[r²SCAN] CaYRhPd (P4mm): reflectance at a wavelength of 450 nm = 42 %, reflectance at a wavelength of 550 nm = 55 %, reflectance at a wavelength of 633 nm = 65 %, reflectance at a wavelength of 650 nm = 66 %
[r²SCAN] SrRh2Si2 (Fddd): real part of the dielectric function at 633 nm = -0.54, ε_2 at 633 nm = 8.6
[r²SCAN] Mn2CoNi (Fm-3m): net magnetic moment μ = 2.27 μB per atom
[r²SCAN] β-tin(II) tetraborate, (010) surface plane: surface energy σ = 0.58 J m⁻²
[r²SCAN] Mn2Co3Ga (Cmmm), (001) surface plane: surface energy σ = 2.04 J m⁻²
[r2SCAN+rVV10 shifted to the HSE06 gap] C17H14Cu2I2NP (P-1): long-wavelength refractive index = 1.94, ion-clamped dielectric constant = 3.76, index of refraction at 589 nm = 2.02, zero-frequency electronic birefringence Δn(0) = 0.102, double refraction for 589 nm light = 0.104, Abbe value = 13
[r²SCAN] NdPS (Pnma), at T = 600 K: frequency at 50% cumulative lattice thermal conductivity for 100 nm grains = 72 cm^-1, frequency at 90% cumulative lattice thermal conductivity for 100 nm grains = 151 cm^-1
[r²SCAN] Bi2CdGeO6 (Pbcn): mean atoms-in-molecules (AIM) basin volume for Bi = 20.0 Å^3, mean atoms-in-molecules (AIM) basin volume for Cd = 15.3 Å^3, mean atoms-in-molecules (AIM) basin volume for Ge = 7.9 Å^3, mean atoms-in-molecules (AIM) basin volume for O = 14.4 Å^3
[r2SCAN+rVV10 with HSE06 band edges] CsTbZnSe3 (Cmcm), N incorporated on the Se sublattice (NSe), multiplicity 4, Wyckoff letter c, fractional position 0, 0.95, 0.25 (remark: further charges may be stable): number of unpaired spins in charge state 0 = 1, number of unpaired spins in charge state -1 = 0.00
[HSE12s] RhPdZnAl (P4mm), (110) surface, 4.3 Å film: DOS near E_F (about ±0.2 eV) = 0.282 states/eV per atom
[r2SCAN+rVV10] Zn2GaCr3Te8 (R-3m), (01-12) surface plane, a half-occupied layer of Cr2Te4 termination above Zn: Δz of surface Cr (positive away from the slab center) = -0.22 angstrom
[r2SCAN+rVV10] Ag2MnSnTe4 (I-42m): average spin moment per Mn atom including induced moments = 5 Bohr magnetons
[r²SCAN] Li3Ce2HfS6 (C2/m): absolute value of the spin moment μ_S at the Ce site (SOC included) = 1.01 Bohr magnetons
[r2SCAN+rVV10 and r2SCAN] Bi3O2S3 (I4/mmm): average electronic permittivity ε_el = 11.89
[r²SCAN] Y2Ge (P-62m), (0001) surface plane (remark: on the Y3Ge side of (0001), next to Y): DFT-r2SCAN reaction barrier for N2 dissociation from the adsorbed molecular precursor = 0.99 eV, transition-state (TS) energy for N2 splitting at the r2SCAN level = -1.862 eV, r²SCAN co-adsorption energy of adjacent N2 fragments = -4.42 eV
[r²SCAN] Nd3Co3Ga (Cmcm): net moment of the non-4f electrons = 0.00 μB per formula unit
[r2SCAN+SOC] RbKPdS2 (Imm2): spin-splitting energy ΔE (VB) = 14 meV, SOC-induced conduction-band spin splitting = 4 meV
[r2SCAN+U] KCrCl2F (P4/mmm): per-atom electron population of the occupied K(3p) states = 5.9, mean energy of the filled potassium 3p states measured from the Fermi level = -14.78 eV, per-atom electron population of the occupied Cr(3d) states = 4.4, mean energy of the filled chromium 3d states measured from the Fermi level = -2.93 eV, per-atom electron population of the occupied Cl(3p) states = 5.7, mean energy of the filled chlorine 3p states measured from the Fermi level = -4.76 eV
[r²SCAN] La3AlVS7 (P63), at T = 600 K: median MFP of heat-carrying phonons = 23 nm, median group velocity v_g of the heat carriers = 2.4 km s⁻¹, median phonon scattering time for heat-carrying modes = 6.7 ps
[r²SCAN] pseudobrookite magnesium dititanate, (001) surface plane, a half-occupied layer of MgO termination above O: calculated energy gap at the surface = 3.26 eV
[r²SCAN] Sr4Al3Sn (Pmm2): calculated band gap with SOC = 0.00 eV
[r²SCAN] Ca2Pd6Sn (P-3m1): N_3d(E_F) of Ca in states/(eV·Ca atom) = 0.17, N_4d(E_F) of Pd in states/(eV·Pd atom) = 0.18, N_5s(E_F) of Sn in states/(eV·Sn atom) = 0.068, N_5p(E_F) of Sn in states/(eV·Sn atom) = 0.38
[r²SCAN] Ba2SrPt7B2 (R-3m): mean atoms-in-molecules (AIM) basin volume for Ba = 22.4 Å^3, mean atoms-in-molecules (AIM) basin volume for Sr = 15.6 Å^3, mean atoms-in-molecules (AIM) basin volume for Pt = 20.6 Å^3, mean atoms-in-molecules (AIM) basin volume for B = 6.4 Å^3
[r²SCAN] HfNbBC (Cmcm), (111) surface plane: surface energy σ = 2.32 J m⁻²
[HSE06] hexagonal lanthanum(III) oxide (P-3m1), Al-O pair (Al_La–O_i) (remark: the host may rearrange around Al_La–O_i(+2); shallow levels aren't counted): highest stable charge state = 2 e
[r²SCAN] Nb3Mn8In (Cm): N_4d(E_F) of Nb in states/(eV·Nb atom) = 1.07, N_3d(E_F) of Mn in states/(eV·Mn atom) = 0.62, N_5s(E_F) of In in states/(eV·In atom) = 0.025, N_5p(E_F) of In in states/(eV·In atom) = 0.20
[r2SCAN+rVV10] Mg(H2SO4)2(HSO4)2 (P21/c): electron effective mass along the b axis = 0.54 mₑ, electron m* at 10° relative to [10−1] = 0.55 mₑ, electron m* at 14° relative to [101] = 0.57 mₑ
[r2SCAN+rVV10] CsCeSe2 (P63/mmc): per-atom electron population of the occupied Cs(5p) states = 6.0, mean energy of the filled cesium 5p states measured from the valence band edge = -9.40 eV, per-atom electron population of the occupied Ce(5d) states = 1.7, per-atom electron population of the occupied Ce(4f) states = 1.2, mean energy of the filled cerium 4f states measured from the valence band edge = -0.24 eV, per-atom electron population of the occupied Se(4p) states = 4.8
[PBEsol] T′-phase lanthanum copper oxide, -1.5% isotropic strain within the (100) plane: minimum optical phonon frequency ω_min at the Γ point (imaginary modes negative) = 125.1 cm^-1
[r2SCAN+rVV10] Ba2VSe4 (P21/m): calculated VBM–CBM gap = 0.06 eV
[r²SCAN] La2Ru2CPb2 (C2/m), at 0.5 GPa: DOS near E_F (about ±0.2 eV) = 0.515 states/eV per atom
[r²SCAN] RhAg3Zn4 (P4/mmm): stiffness matrix element C11 = 154 GPa, stiffness matrix element C12 = 103 GPa, stiffness matrix element C13 = 115 GPa, stiffness matrix element C33 = 119 GPa, stiffness matrix element C44 = 70.0 GPa, stiffness matrix element C66 = 68.4 GPa